Task: estimate the DFT-r2SCAN result for the europium copper phosphide EuCu6P2 (P4/mmm, no. 123).
Answer: electrons per atom (filled shells, Eu 5d) 1.8, electrons per atom (filled shells, Eu 4f) 6.8, band centre from the Fermi level (filled shells, Eu 4f) -0.54 eV, electrons per atom (filled shells, Cu 3d) 9.7, band centre from the Fermi level (filled shells, Cu 3d) -3.21 eV and electrons per atom (filled shells, P 3p) 4.0

Q: What does r²SCAN+U+rVV10 give for the sodium titanium chloride NaTi2Cl7 (P21/m, no. 11)?
A: The electrons per atom (filled shells, Ti 3d) is 2.4, the band centre from the valence band top (filled shells, Ti 3d) is -2.41 eV, the electrons per atom (filled shells, Cl 3p) is 5.5 and the band centre from the valence band top (filled shells, Cl 3p) is -3.04 eV.

Q: What does r²SCAN+rVV10 give for C14H9Cl2N3O3S (P-1)?
A: The electrons per atom (filled shells, C 2p) is 2.6, the band centre from the valence band top (filled shells, C 2p) is -5.35 eV, the electrons per atom (filled shells, H 1s) is 0.6, the band centre from the valence band top (filled shells, H 1s) is -6.57 eV, the electrons per atom (filled shells, O 2p) is 4.4 and the band centre from the valence band top (filled shells, O 2p) is -4.11 eV.

Q: What does DFT-r2SCAN give for FeBON (Pmc21, no. 26)?
A: The electrons per atom (filled shells, N 2p) is 4.3.

Q: What does DFT-r2SCAN give for Ti3CPN (P-3m1)?
A: The electrons per atom (filled shells, Ti 3d) is 2.7, the band centre from the Fermi level (filled shells, Ti 3d) is -3.25 eV, the electrons per atom (filled shells, C 2p) is 3.4, the band centre from the Fermi level (filled shells, C 2p) is -3.37 eV, the electrons per atom (filled shells, P 3p) is 3.7 and the band centre from the Fermi level (filled shells, P 3p) is -3.76 eV.

Q: What does DFT-r2SCAN give for the vanadium tungsten molybdenum carbide V2WMoC3 (Cm, no. 8)?
A: The electrons per atom (filled shells, V 3d) is 3.8, the band centre from the Fermi level (filled shells, V 3d) is -3.49 eV, the electrons per atom (filled shells, W 5d) is 4.8, the band centre from the Fermi level (filled shells, W 5d) is -4.18 eV, the electrons per atom (filled shells, Mo 4d) is 5.1 and the band centre from the Fermi level (filled shells, Mo 4d) is -3.86 eV.

Q: What does r²SCAN+rVV10 give for C14H14IN3O2 (P-1, no. 2)?
A: The electrons per atom (filled shells, C 2p) is 2.8, the band centre from the valence band top (filled shells, C 2p) is -5.07 eV, the electrons per atom (filled shells, H 1s) is 0.7, the band centre from the valence band top (filled shells, H 1s) is -5.55 eV, the electrons per atom (filled shells, O 2p) is 4.2 and the band centre from the valence band top (filled shells, O 2p) is -4.27 eV.

Q: What does r²SCAN+rVV10 give for the yttrium aluminum antimonide Y2AlSb (Amm2, no. 38)?
A: The electrons per atom (filled shells, Sb 5p) is 3.6 and the band centre from the Fermi level (filled shells, Sb 5p) is -3.52 eV.